First-principles data

When the (0001) Ba3Al3P5 surface (#167) (outermost layer 3 Ba, subsurface 3 P, from the bulk band edges) is calculated with HSE, the surface ionization energy is 3.8 eV.
We ran HSE on the (010) BaAg2SnS4 surface (#23) (outermost layer 2 S, subsurface BaAg2Sn, from the bulk band edges) and found that its surface ionization energy is 5.5 eV.
We ran r²SCAN shifted to the HSE06 gap on RbSbO2 (#15) and found that its RI at 589 nm (along b) is 1.85, its refractive index at 589 nm nearly normal to the bc plane is 1.92 and its index of refraction at 589 nm for light polarized 8° from the c-axis is 2.02.
We ran r²SCAN on Sc2Mo3O12 (Pbcn) and found that its V/N is 18 Å^3/atom.
When NiN4H6O4 (#12) (at 2 GPa) is calculated with HSE, the theoretical min. direct gap is 3.485 eV and the median ħω of optical transitions is 8.641 eV.
When negative charge carriers (e⁻) in YTeO3(NO3) (#64) is calculated with r²SCAN + SOC (remark: The electrons are so heavy that they may hop rather than move in bands, which the calculation assumes), the maximum PF/τ at 300 K is 5.1 ×10¹⁰ W/(m K² s), the maximum PF/τ at 600 K is 5.0 ×10¹⁰ W/(m K² s) and the maximum PF/τ at 900 K is 4.7 ×10¹⁰ W/(m K² s).
We ran r²SCAN with HSE06 band edges on S on O's site in HfAs8O18 (C2/c) (site 8f at 0.2 0.44 0.56, in the growth that favours it most) (remark: further charges may be stable) and found that its defect formation energy at mid-gap is 3.38 eV.
We ran r²SCAN on LiSi2N3 (#36) and found that its highest polar LO phonon frequency is 1224 1/cm.
When SiSe (silicon monoselenide) (#62) is calculated with r²SCAN+D4, the V/N is 22 Å^3/atom.
When La2Sc2Si2C (I4/mmm) is calculated with r²SCAN, the principal EFG component Vzz at the La site is -8.20 ×10²¹ V/m², the asymmetry parameter η of the La EFG tensor is 0.00, the magnitude of e²qQ/h at the La site is 40.9 MHz, the highest-frequency La NQR line is 8.76 MHz, the principal EFG component Vzz at the Sc site is -10.3 ×10²¹ V/m² and the asymmetry parameter η of the Sc EFG tensor is 0.00.
When ordered Ba0.5Sr0.5Mg (#123) is calculated with r²SCAN, the interband contribution to ε2 at 3 eV is 6.3 and the interband contribution to ε2 at 5 eV is 1.9.
When the F-C pair (F_i–C_N) in wurtzite gallium nitride (#186) is calculated with r²SCAN (remark: C_N–F_i can rearrange into a lower defect; F_i can rearrange into a lower defect), the Eb for (C_N–F_i)^{0} formed from C_N^{0} + F_i^{0} (isolated defects minus complex) is 1.74 eV and the Eb for (C_N–F_i)^{2-} formed from C_N^{1-} + F_i^{1-} (isolated defects minus complex) is -0.33 eV.
We ran r²SCAN+rVV10 on P-4m2 Si3Ge(112) [diamond structure (110)] on I-42d ZnSiAs2(110) and found that its work of separation is 2.45 J/m^2, its shortest interatomic distance across the interface is 2.34 angstrom and its interfacial dipole is 0.196 eV.
When HgB2Se2 (#166) is calculated with HSE06+D3, the theoretical min. direct gap is 0.97 eV, the mass density is 7.03 g cm⁻³ and the decomposition energy ΔEd (compound minus competing phases) is 77 meV/atom.
We ran HSE on Ni2CuAl3 (Cmmm) and found that its lowest zone-centre optic mode frequency (negative when imaginary) is 77.88 1/cm.
We ran r²SCAN+rVV10 on C2H6N8O5 (#2) and found that its C11 is 26.6 GPa, its C12 is 19.2 GPa, its C13 is 14.0 GPa, its C22 is 31.0 GPa, its C23 is 10.8 GPa and its C33 is 55.8 GPa.
We ran HSE06 + SOC on p-type transport in K3NO4 (potassium orthonitrate) (#62) (remark: The holes are so heavy that they may hop rather than move in bands, which the calculation assumes) and found that its 600 K Seebeck coefficient when doped to 1e+18 carriers per cubic centimeter is 868 μV K⁻¹, its 600 K Seebeck coefficient when doped to 1e+19 carriers per cubic centimeter is 669 μV K⁻¹, its 600 K Seebeck coefficient when doped to 1e+20 carriers per cubic centimeter is 471 μV K⁻¹ and its 600 K Seebeck coefficient when doped to 1e+21 carriers per cubic centimeter is 271 μV K⁻¹.
We ran rSCAN on NaPd2H (#227) and found that its theoretical energy band gap is 0.0 eV.
When SrLaAg2Ga2 (P-3m1) (+2.4% uniaxial strain along [11-20]) is calculated with PET-OMAD-S (machine-learned potential), the lowest zone-centre optic mode frequency (negative when imaginary) is 67.57 1/cm.
When PbCuPuS3 (#11) is calculated with r²SCAN shifted to the HSE06 gap, the index of refraction at 589 nm for light polarized 4° from the c-axis is 3.07, the RI at 589 nm (along b) is 3.33 and the refractive index at 589 nm nearly normal to the bc plane is 3.65.
When YSeF (P-6m2) is calculated with r²SCAN, the lowest zone-centre optic mode frequency (negative when imaginary) is 139.8 1/cm, the directionally averaged lattice thermal conductivity κL at 300 K is 8.271 W m⁻¹ K⁻¹, the lattice thermal conductivity κ⊥ (normal to c) at 300 K is 8.065 W m⁻¹ K⁻¹, the lattice thermal conductivity κL along c at 300 K is 8.683 W m⁻¹ K⁻¹ and the Tr(κL)/3 at 300 K with zero isotopic mass variance is 8.519 W m⁻¹ K⁻¹.
When Rb2NaLuCl6 (Fm-3m) is calculated with r²SCAN+rVV10, the formation enthalpy is -2.5 eV atom⁻¹.
We ran GGA-PBEsol on ZnCdGa4O8 (#12) (remark: without LO-TO splitting) and found that its maximum zone-center phonon frequency (no LO-TO splitting) is 676 1/cm.
We ran HSE on BaMgCdCl6 (P-31c) and found that its theoretical min. direct gap is 5.85 eV and its theoretical E_gap with SO coupling is 5.82 eV.